DFT results

According to r²SCAN, Mg$_{31}$Pd$_{2}$Zr$_{15}$O$_{64}$ (Pm, No. 6) has a unit cell volume (Z = 1) of 1437 Å³ and a volume per atom of 12.83 Å³.

At the GGA-PBEsol level, GdSb$_{2}$O$_{4}$Cl (P4/mmm, No. 123) shows a unit cell volume (Z = 1) of 123.5 Å³.

At the MACE-MPA-0 (machine-learned potential) level, YInCO (R-3m, No. 166) shows a conventional cell volume (hexagonal axes) of 392.4 Å³ and a number of atoms in the cell of 24.

According to r2SCANh, apatite calcium fluoride phosphate has a volume of the unit cell of 519.1 Å³ and a number of atoms in the cell of 42.

At the AM05 level, copper(I) oxide (Pn-3m, No. 224) shows a cell volume V of 76.02 Å³ and a number of formula units Z of 2.

According to GGA-PBEsol, MoPt$_{3}$ (P6$_{3}$/mmc, No. 194) has a volume of the conventional unit cell (8 atoms) of 120.0 Å³.

According to optB86b-vdW, ScInS$_{3}$ (Cmc2$_{1}$, No. 36) has a cell volume V of 464.8 Å³ and a number of formula units Z of 4.

According to r2SCAN+D3(BJ), SnZnO$_{2}$ (P2$_{1}$/m, No. 11) has a cell volume V (Z = 2) of 117.7 Å³ and a volume per atom of 14.71 Å³.

According to HSE06+D3, Hf$_{2}$ZrSe$_{6}$ (R-3, No. 148) has a volume of the conventional unit cell (hexagonal axes, Z = 3) of 693.3 Å³.

At the r²SCAN level, Sr$_{2}$PdAu$_{4}$Ga$_{3}$ (P-4m2, No. 115) shows a volume of the unit cell of 213.8 Å³ and a number of atoms in the cell of 10.

At the PET-OMat-S (machine-learned potential) level, Cr$_{5}$Co (Cmmm, No. 65) shows a unit-cell volume of 137.5 Å³, a number of formula units Z of 2 and a volume per atom of 11.46 Å³.

According to r²SCAN, HfNbN2 (P4/mmm) has a volume of the conventional unit cell (Z = 1) of 44.64 Å³.

According to r²SCAN, Cs$_{2}$Hg$_{2}$Se$_{3}$ (C2/m, No. 12) has a unit cell volume (Z = 2) of 506.3 Å³.

According to HSE06, dichromium phosphide (Fm-3m, No. 225) (remark: doubtful) has a unit cell volume (12 atoms) of 181.6 Å³.

At the GGA-PBE level, rhombohedral BiAlO$_{3}$ shows a unit-cell volume (hexagonal axes) of 343.5 Å³ and a number of formula units Z of 6.

According to r²SCAN, CoCu$_{3}$Ni (Cm, No. 8) has a volume of the conventional unit cell of 112.4 Å³, a number of formula units Z of 2 and a volume per atom of 11.24 Å³.

At the r2SCAN+rVV10 level, BaAuBi$_{3}$ (Pmn2$_{1}$, No. 31) shows a volume of the conventional unit cell (10 atoms) of 323.2 Å³ and a volume per atom of 32.32 Å³.

At the r²SCAN level, Ti$_{2}$WIn (P4/mmm, No. 123) shows a conventional cell volume (4 atoms) of 69.60 Å³.

At the r²SCAN level, Li$_{5}$CrS$_{3}$ (P4/nmm, No. 129) shows a volume of the unit cell (Z = 2) of 278.8 Å³.

At the GGA-PBEsol level, Ir$_{3}$PdCu$_{2}$ (P4mm, No. 99) shows a unit cell volume of 79.88 Å³, a number of atoms in the cell of 6 and a volume per atom of 13.31 Å³.

According to r2SCAN+D4, Cs$_{2}$Rb$_{2}$AuBr$_{3}$ (Cmmm, No. 65) has a unit cell volume (16 atoms) of 716.5 Å³ and a volume per atom of 44.78 Å³.

At the PET-OMat-S (machine-learned potential) level, hexagonal gallium(III) sulfide (P6$_{1}$, No. 169) shows a unit cell volume (Z = 6) of 686.3 Å³.

According to HSE06, BaGa$_{3}$Cd (I4mm, No. 107) has a unit cell volume (Z = 2) of 242.5 Å³ and a volume per atom of 24.25 Å³.

At the r²SCAN level, Ta$_{2}$MnRu$_{5}$B$_{2}$ (P4/mbm, No. 127) shows a unit-cell volume (20 atoms) of 254.4 Å³.

At the HSE06 level, RbNaPtC2 (P3m1) shows a volume of the unit cell of 117.7 Å³ and a number of formula units Z of 1.

At the r2SCAN+rVV10 level, potassium hexabromoplatinate (I4/m, No. 87) shows a unit cell volume (18 atoms) of 530.3 Å³.

According to GGA-PBEsol, TaNb$_{3}$N$_{5}$ (Cm, No. 8) has a unit-cell volume (18 atoms) of 198.3 Å³ and a volume per atom of 11.02 Å³.

According to r2SCAN+rVV10, K$_{2}$(SH)I (P2$_{1}$/m, No. 11) has a unit cell volume (Z = 2) of 305.2 Å³.

According to GGA-PBEsol, Ti$_{2}$Co$_{4}$Al$_{3}$ (P-3m1, No. 164) has a unit-cell volume of 110.8 Å³ and a number of formula units Z of 1.

At the r2SCAN+U+rVV10 level, CrReF$_{7}$ (P2$_{1}$, No. 4) shows a cell volume of 479.9 Å³ and a number of formula units Z of 4.

According to r2SCAN+rVV10, rhombohedral bismuth(III) selenide (R-3m, No. 166) has a unit cell volume (hexagonal axes) of 436.4 Å³, a number of formula units Z of 3 and a volume per atom of 29.09 Å³.

At the r2SCAN+rVV10 level, Mn$_{2}$Sc$_{2}$S$_{5}$ (R3m, No. 160) shows a conventional cell volume (hexagonal axes, Z = 24) of 4547 Å³.